Calculated properties

crystal & space group & method & remark & result \\
\hline
K2CdCl2Br2 & I4/mmm & PET-OMat-S+D3(BJ) (machine-learned potential) & - & cell volume V (Z = 2) 442.0 Å³; volume per atom 31.57 Å³ \\
TiOs2Ge & Fm-3m, No. 225 & GGA-PBEsol & - & conventional cell volume (Z = 4) 222.7 Å³ \\
KCd2InTe4 & I-42m, No. 121 & r2SCAN+D3(BJ)-ATM & - & volume of the unit cell (16 atoms) 610.5 Å³ \\
Y3ScMg12 & P4/mmm, No. 123 & r²SCAN & - & conventional cell volume 395.7 Å³; number of atoms in the cell 16 \\
ScInBiO2 & I4mm, No. 107 & HSE & - & cell volume 182.7 Å³; number of formula units Z 2; volume per atom 18.27 Å³ \\
CdSnO3 & Pnma & GGA-PBE & - & cell volume V (20 atoms) 258.6 Å³ \\
Zn2CdHgS4 & P-42m & HSE & - & unit cell volume 181.4 Å³; number of atoms in the cell 8 \\
MnGa2 & P4/mmm, No. 123 & HSE & doubtful & cell volume V (3 atoms) 55.30 Å³; volume per atom 18.43 Å³ \\